1. UCdBa2O6 (Fm-3m): r2SCAN+SOC undoped Seebeck coefficient at 900 K 1031 μV/K
2. AgZnInTe3 (Cm): r2SCAN+rVV10 and r2SCAN Frohlich constant for electrons 0.170, conduction-band polaron binding energy 3.6 meV, conduction-band polaron mass 0.082 m_0, average energy of the polar longitudinal-optic modes 21 meV